Calculated properties

formula	symmetry	theory	valence-band separation E_v1 − E_v2 [eV]
Li1 S2 Y1	No. 166	r2SCAN	0.07
Ho1 Rb3 Tb2 Te6	No. 12	r²SCAN+rVV10	0.00
C3H10HgI3N	P21/c	r²SCAN+rVV10	0.00
K1 Na5 Se3	No. 63	r²SCAN+rVV10	0.00
As2 Mg2 Zn1	No. 156	r2SCAN	0.00
Ca2ZnZrS5	Cmc21	r2SCAN	0.14
As3 K1 O12 Sn2	No. 167	r2SCAN	0.00
ordered Sr0.5Ca1.5Si	No. 26	r2SCAN	0.04
Cs3Sr2Cl7	I4/mmm	r²SCAN+rVV10	0.00
full-Heusler Fe2TiGe	-	r2SCAN	0.00
Rb2 S2 Se1 Si1	No. 12	r²SCAN+rVV10	0.07
Lu1 N2 Sc1	No. 166	r2SCAN	0.01
H8 O8 Sn1 Sr2	No. 14	r²SCAN+rVV10	0.00
C17H14O4	P-1	r²SCAN+rVV10	0.19
B10 H4 K4 O19	No. 15	r2SCAN	0.00
Ca2(O2)F2	C2/m	r2SCAN	0.50
Al4 Ga2 O9	No. 165	r2SCAN	0.00
CsRb(NO3)2	C2/c	r2SCAN	0.00
C14H15N3O	No. 4	r²SCAN+rVV10	0.00
Na5H7Se4O18	P-1	r2SCAN	0.00
Cu6Zn3As4S12	P1	r2SCAN	0.01
H5 K3 Mg1	No. 140	r2SCAN	0.27
F2 Ge1 O1 Sn1	No. 12	r²SCAN+rVV10	0.31
Ga1 Lu1 Se2	No. 166	r²SCAN+rVV10	1.77